First-principles data

| compound | space group | method | result |
|---|---|---|---|
| MgNi2Sn | Fm-3m, No. 225 | LDA | cell volume 217.4 Å³; number of atoms in the cell 16 |
| Ni3Rh | P63/mmc, No. 194 | r2SCAN | cell volume (8 atoms) 92.00 Å³ |
| Ba3HfTa2Se9 | P63/mmc | r2SCAN+U | cell volume (30 atoms) 825.6 Å³ |
| Hf4N3 | C2/m | SG4 | cell volume (Z = 2) 180.7 Å³ |
| A15 V3Si | - | MACE-MPA-0 (machine-learned potential) | cell volume (Z = 2) 101.5 Å³ |
| Ga5BN4P2 | P3m1, No. 156 | PET-OMAD-S (machine-learned potential) | cell volume 152.4 Å³; number of atoms in the cell 12 |
| CsCl-type IrAl | - | r2SCAN | cell volume (Z = 1) 26.83 Å³ |
| CaPd6Sb4 | P-6m2, No. 187 | r2SCAN | cell volume 215.6 Å³; number of formula units Z 1; volume per atom 19.60 Å³ |
| Hg3TeS2 | Cc, No. 9 | r2SCAN+rVV10 | cell volume 680.4 Å³; number of formula units Z 4 |
| Al5NP3As | Imm2, No. 44 | r2SCAN | cell volume 367.8 Å³; number of formula units Z 2; volume per atom 18.39 Å³ |
| KAl2NbO6 | C2/m, No. 12 | PBEsol | cell volume 467.3 Å³; number of atoms in the cell 40 |
| Sn3SeTe2 | I4/mmm | SevenNet-0 (machine-learned potential) | cell volume 376.1 Å³; number of formula units Z 2 |
| Nb3VO8 | Cmmm, No. 65 | r2SCAN+U | cell volume 277.0 Å³; number of atoms in the cell 24 |
| Bi4Pt3Se3 | P31m, No. 157 | r2SCAN+rVV10 | cell volume (10 atoms) 275.3 Å³ |
| Ag2CrO4 | Fddd, No. 70 | r2SCAN | cell volume 771.7 Å³; number of formula units Z 8 |
| BaAg4Te3 | P4/mmm, No. 123 | r2SCAN+rVV10 | cell volume (8 atoms) 217.0 Å³; volume per atom 27.12 Å³ |